Computed values

Task: estimate the PBEsol result for BaMg₂AgZn in I4mm, no. 107.
Answer: volume of the unit cell (10 atoms) 253.5 Å³

Q: What does MACE-MPA-0+D3(BJ) (machine-learned potential) give for trigonal Te in P3121 (remark: doubtful: it relaxed to a cell whose proportions differ from the given one's by over 8%)?
A: The volume of the unit cell (3 atoms) is 92.45 Å³.

Task: estimate the PBEsol result for Ta6O in C2/m.
Answer: volume of the unit cell (Z = 2) 223.8 Å³

Q: What does r²SCAN give for Y5Bi2O6F9 in Pc?
A: The volume of the unit cell (44 atoms) is 601.0 Å³.

Q: What does r²SCAN give for Ti5Ir6Zn in Immm?
A: The volume of the unit cell is 351.3 Å³ and the number of formula units Z is 2.

Q: What does r²SCAN give for Sr₂Ni₄GeAs₃ in P-4m2, no. 115?
A: The volume of the unit cell is 171.0 Å³ and the number of formula units Z is 1.

Q: What does r²SCAN+rVV10 give for ScSn₂F₇ in Cmcm, no. 63?
A: The volume of the unit cell is 712.4 Å³ and the number of atoms in the cell is 40.

Task: estimate the PBEsol result for Be₂Cd₃Te₅ in I-4m2, no. 119.
Answer: volume of the unit cell 578.2 Å³ and number of formula units Z 2

Task: estimate the r²SCAN result for ordered Mg₀.₂₅Zn₀.₇₅Te in Amm2, no. 38.
Answer: volume of the unit cell 477.6 Å³ and number of atoms in the cell 16

Task: estimate the rigid-ion Morse (force field) result for Mg2SiO4 in Fddd.
Answer: volume of the unit cell (56 atoms) 610.6 Å³

Q: What does r²SCAN give for AgSiF₅ in C2/c, no. 15?
A: The volume of the unit cell (Z = 4) is 388.4 Å³ and the volume per atom is 13.87 Å³.

Task: estimate the mBEEF result for Li₂SrTe₂ in P-3m1, no. 164.
Answer: volume of the unit cell 143.7 Å³ and number of atoms in the cell 5